First-principles data

Formula & Space group & Theory & Remark & Result \\
\hline
AlTiNbO6 & P42nm & r2SCAN meta-GGA & - & conventional cell volume (18 atoms) 185.8 Å³ \\
CoAu$_{2}$Ni$_{3}$Si$_{6}$ & P4mm & DFT (PBEsol) & - & conventional cell volume 155.0 Å³; number of atoms in the cell 12 \\
AgNiF4 & P2/m & r²SCAN+U & - & conventional cell volume (Z = 1) 78.96 Å³; volume per atom 13.16 Å³ \\
CaZnOS & Cmc2$_{1}$ & MACE-MPA-0 (machine-learned potential) & - & conventional cell volume (16 atoms) 282.9 Å³ \\
Li5Cd7 & C2/m & r2SCAN meta-GGA & - & conventional cell volume (24 atoms) 447.8 Å³ \\
Ga$_{2}$Mg$_{5}$Bi & I4/mmm & PET-MAD-S 1.6 (machine-learned potential) & - & conventional cell volume (Z = 2) 343.5 Å³ \\
BiCuOS & P4/nmm & r²SCAN+D4 & - & conventional cell volume (8 atoms) 126.6 Å³ \\
Tl$_{2}$Ag$_{2}$ZrSe$_{4}$ & C2/m & r²SCAN+rVV10 & - & conventional cell volume (Z = 2) 446.9 Å³ \\
MoWS$_{3}$ & Pm & SOGGA11 & - & conventional cell volume 161.0 Å³; number of formula units Z 2 \\
HgSnBi2 & P4/mmm & r2SCAN meta-GGA & - & conventional cell volume 123.5 Å³; number of formula units Z 1 \\
TiMo$_{4}$ & R$\bar{3}$m & HSE06 hybrid DFT & - & conventional cell volume (hexagonal axes) 231.1 Å³; number of atoms in the cell 15; volume per atom 15.40 Å³ \\
CaAl$_{2}$O$_{4}$ & P2$_{1}$/m & HSE06 hybrid DFT & - & conventional cell volume (14 atoms) 144.8 Å³; volume per atom 10.34 Å³ \\
MgGe$_{2}$TeO$_{6}$ & Fm$\bar{3}$m & DFT (PBE) & - & conventional cell volume (40 atoms) 485.7 Å³ \\
SnGeSeTe & R3m & PET-MAD-S 1.6 (machine-learned potential) & doubtful: it relaxed to a cell whose proportions differ from the given one's by over 8% & conventional cell volume (hexagonal axes, 12 atoms) 341.7 Å³ \\
2H-WS$_{2}$ & P6$_{3}$/mmc & rev-vdW-DF2 & - & conventional cell volume (Z = 2) 108.0 Å³ \\
TiPtS2Se2 & Pm & r²SCAN+D3(BJ) & - & conventional cell volume 122.3 Å³; number of formula units Z 1 \\
BaMgHfTiO$_{6}$ & F$\bar{4}$3m & MACE-MPA-0+D3(BJ) (machine-learned potential) & - & conventional cell volume (Z = 4) 516.5 Å³ \\
LiBaBi & P$\bar{6}$m2 & MACE-MPA-0 (machine-learned potential) & - & conventional cell volume 103.8 Å³; number of formula units Z 1 \\
Mo2SSe3 & Imm2 & r²SCAN+D3(BJ) & - & conventional cell volume 475.6 Å³; number of formula units Z 4 \\
InGaN2 & P-4m2 & GFN1-xTB (tight binding) & - & conventional cell volume 59.33 Å³; number of formula units Z 1 \\
ScTlSe$_{2}$ & R$\bar{3}$m & PET-MAD-S 1.6 (machine-learned potential) & - & conventional cell volume (hexagonal axes) 314.5 Å³; number of atoms in the cell 12 \\
cubic LaTiO3 & Pm-3m & r2SCAN meta-GGA & - & conventional cell volume 60.98 Å³; number of formula units Z 1; volume per atom 12.20 Å³ \\
Cd$_{2}$Te$_{3}$O$_{9}$ & P2$_{1}$/c & r²SCAN+rVV10 & - & conventional cell volume 754.3 Å³; number of formula units Z 4 \\
fcc Sc & - & DFT-LDA & - & conventional cell volume (4 atoms) 90.18 Å³ \\